| Formula | Symmetry | Functional | Remark | Result |
|---|---|---|---|---|
| AgTlSiSe4 | I-4 | r²SCAN-L | - | volume of the unit cell 373.7 Å³; number of formula units Z 2 |
| Lu₄Se₃S | Pm3̄m, cubic | PBE | - | volume of the unit cell (8 atoms) 173.6 Å³ |
| CoCu₅As₂Se₄ | P6̄m2, hexagonal | r²SCAN | - | volume of the unit cell 238.7 Å³; number of formula units Z 1; volume per atom 19.89 Å³ |
| In4GaP5 | I-4 | HISS | - | volume of the unit cell (20 atoms) 481.1 Å³; volume per atom 24.06 Å³ |
| Hg₂MgS₂Se | P3m1, trigonal | PBE | - | volume of the unit cell 321.9 Å³; number of atoms in the cell 12 |
| TaSr₃N₃ | Cmcm, orthorhombic | PBEsol | - | volume of the unit cell 550.9 Å³; number of atoms in the cell 28; volume per atom 19.67 Å³ |
| Mo₃SSe₄Te | Cm, monoclinic | GFN1-xTB (tight binding) | doubtful: it relaxed to a cell whose proportions differ from the given one's by over 8% | volume of the unit cell (Z = 2) 353.3 Å³ |
| Ti₂CaBaO₆ | P4mm, tetragonal | r²SCAN | doubtful: it relaxed to a cell whose proportions differ from the given one's by over 8% | volume of the unit cell 122.5 Å³; number of formula units Z 1 |
| Ge₃As₄ | I4̄3d, cubic | PBEsol | - | volume of the unit cell (28 atoms) 619.0 Å³ |
| Cu₃Mo | Fm3̄m, cubic | SevenNet-0 (machine-learned potential) | - | volume of the unit cell 206.8 Å³; number of formula units Z 4 |
| PtZn₃₈HgTe₄₀ | Pm, monoclinic | r²SCAN+rVV10 | - | volume of the unit cell 2257 Å³; number of formula units Z 1; volume per atom 28.21 Å³ |
| CaRhSi5 | P4/mmm | r²SCAN | - | volume of the unit cell 117.0 Å³; number of formula units Z 1; volume per atom 16.71 Å³ |
| Sn₅Ge₃Pb₄ | P3m1, trigonal | MACE-MPA-0 (machine-learned potential) | - | volume of the unit cell 416.6 Å³; number of formula units Z 1 |
| Pd₂LaRbH₆ | C2/c, monoclinic | r²SCAN | - | volume of the unit cell (Z = 4) 646.0 Å³ |
| PbSiGe2 | P3m1 | PET-OMat-S (machine-learned potential) | - | volume of the unit cell 109.0 Å³; number of atoms in the cell 4; volume per atom 27.25 Å³ |
| Cs3KRb2S6 | Imm2 | PBEsol | - | volume of the unit cell (24 atoms) 917.5 Å³ |